DFT (r2SCAN) run on Ru₇Co (P6̄m2) finished: heat capacity at constant pressure at 300 K = 193.6 J/(mol K), specific heat at 300 K = 0.252 J/(g K), electrons part of heat capacity = 5.6 J/(mol K)
DFT (r2SCAN) run on Ga₂PtRh₃ (Pmc2₁) finished: energy above hull = 0.0 meV/atom, cohesive energy = 5.13 eV/atom, states at Fermi level = 0.64 per eV per atom, unenhanced Sommerfeld coefficient = 9.00 mJ/(mol K²), density = 12.71 g/cm³, formation energy with spin-orbit coupling = -0.509 eV/atom
DFT (r2SCAN) run on Rb4CuSi2O7 (P-1) finished: vibrational entropy (50 K) = 56 J/(mol K), vibrational entropy (100 K) = 143 J/(mol K), vibrational entropy (200 K) = 279 J/(mol K), vibrational entropy (298 K) = 378 J/(mol K), vibrational entropy (600 K) = 585 J/(mol K), vibrational entropy (1000 K) = 753 J/(mol K)
r²SCAN+rVV10 run on LaSbTe (Pnma) finished: energy above hull = 0.0 meV/atom, cohesive energy = 4.67 eV/atom, states at Fermi level = 0.05 per eV per atom, unenhanced Sommerfeld coefficient = 0.39 mJ/(mol K²), density = 6.87 g/cm³, formation energy with spin-orbit coupling = -1.497 eV/atom